| Crystal | Symmetry | Functional | Remark | Result |
|---|---|---|---|---|
| KLiSi2O5 | P21 | DFT (PBE) | - | net moment 0.00 μB per formula unit |
| RbCr5Se8 | C2/m | r2SCAN meta-GGA | - | net moment 15.00 μB per formula unit |
| ZrMnPt | P4/nmm | MS1 | not the ground state | magnetic moment per formula unit 4.55 μB |
| Ru<sub>11</sub>Si<sub>5</sub> | Pm-3m | optB88-vdW | another spin order may be lower | magnetic moment 2.18 μB/formula unit |
| ScAsO<sub>3</sub> | R-3 | r2SCAN meta-GGA | - | magnetic moment 0.00 μB per formula unit |
| Ni<sub>8</sub>Al | I4/mmm | MGGAC | - | net magnetic moment 4.39 μB/formula unit |
| RbFeF6 | R-3 | r2SCAN+U | - | net moment 0.00 μB per formula unit |
| NdRuAsO | P4/nmm | r2SCAN meta-GGA | 4f moments left out | magnetic moment 0.00 μB/formula unit |
| Cs<sub>2</sub>HgSbBr<sub>6</sub> | Fm-3m | r2SCAN+rVV10 | - | net magnetic moment per formula unit 0.00 μB |
| GaSnI<sub>3</sub> | R-3 | r2SCAN+rVV10 | - | net magnetic moment 0.00 μB per formula unit |
| YHfTaO<sub>6</sub> | P312 | DFT (PBE) | - | total magnetic moment per formula unit 0.00 μB |
| LaAu<sub>3</sub>Al<sub>4</sub> | P4/mmm | r2SCAN meta-GGA | - | total magnetic moment 0.00 μB per formula unit |
| CaLa3AlS7 | P63 | HSE06 hybrid DFT | - | total spin moment 0.00 μB/formula unit |
| NaSbP<sub>2</sub>S<sub>6</sub> | P2<sub>1</sub> | r2SCAN meta-GGA | - | magnetic moment 0.00 μB per formula unit |
| NiCoIrAl<sub>3</sub> | P4mm | DFT (PBE) | another spin order may be lower | total magnetic moment 0.60 μB per formula unit |
| Hf2ZrCo2Ga6 | Pmmn | DFT (PBE) | - | total magnetic moment 0.00 μB/formula unit |
| MnCoCuNi | Pmmm | TM | another spin order may be lower | magnetic moment 5.53 μB per formula unit |
| FePd6Pt | P4/mmm | r2SCAN meta-GGA | - | total spin moment 5.65 μB/formula unit |
| W<sub>2</sub>Co<sub>3</sub>Rh<sub>3</sub> | Amm2 | r2SCAN meta-GGA | - | magnetic moment per formula unit 0.00 μB |
| KNa<sub>2</sub>Tl<sub>5</sub>Co<sub>4</sub>W<sub>4</sub>O<sub>20</sub> | P1 | r2SCAN+U | - | net magnetic moment 0.00 μB/formula unit |
| tetragonal KO2 | I4/mmm | SCAN | - | total magnetic moment per formula unit 1.00 μB |
| BaLa<sub>2</sub>PtO<sub>5</sub> | P4/mbm | r2SCAN meta-GGA | - | total magnetic moment 0.00 μB/formula unit |
| Ag<sub>4</sub>TeO<sub>5</sub> | C2/c | r2SCAN+rVV10 | - | magnetic moment 0.00 μB per formula unit |
| MnNi<sub>2</sub>Rh | P4/mmm | r2SCAN meta-GGA | - | net magnetic moment 5.35 μB per formula unit |
| Fe<sub>3</sub>Ru | P-6m2 | r2SCAN meta-GGA | - | magnetic moment per formula unit 0.00 μB |
| L12 Ni<sub>3</sub>Fe | - | DFT (PBEsol) | - | magnetic moment 4.74 μB per formula unit |
| SnP<sub>2</sub>S<sub>6</sub> | R3 | r2SCAN meta-GGA | - | net moment per formula unit 0.00 μB |
| zircon-type ScAsO<sub>4</sub> | I4<sub>1</sub>/amd | r2SCAN meta-GGA | - | magnetic moment 0.00 μB per formula unit |
| AgZn<sub>2</sub>BO<sub>4</sub> | Pmn2<sub>1</sub> | r2SCAN meta-GGA | - | magnetic moment 0.00 μB/formula unit |
| FeSc<sub>2</sub>CrN<sub>4</sub> | Fmmm | HSE06+D3 | - | total magnetic moment 0.00 μB per formula unit |
| Ba<sub>3</sub>YN<sub>3</sub> | P2<sub>1</sub>/m | r2SCAN meta-GGA | - | net magnetic moment 0.00 μB per formula unit |
| MgMnTe<sub>2</sub> | R3m | DFT (PBEsol) | not the ground state | total magnetic moment 5.0 μB/formula unit |